* Nb4WGe3 (I4/mcm), (100) surface, 10.0 Å film: PBEsol+DMFT max. long-lived d moment (PM state) 0.224 μB, largest instantaneous d-shell moment m_inst 1.804 μB, mass enhancement m*/m 1.118
* Pt2CoW (P4/mmm): PBEsol+DMFT (remark: not the ground state) max. long-lived d moment (PM state) 0.361 μB, largest instantaneous d-shell moment m_inst 1.514 μB, mass enhancement m*/m 1.183
* Pd3Co2Fe2 (R3m), +2.4% biaxial strain in the (0001) plane, other dimensions held: PBEsol+DMFT max. long-lived d moment (PM state) 2.683 μB, largest instantaneous d-shell moment m_inst 2.878 μB
* CoCaSb2 (P4/nmm): PBEsol+DMFT max. long-lived d moment (PM state) 0.395 μB, largest instantaneous d-shell moment m_inst 1.397 μB, mass enhancement m*/m 1.504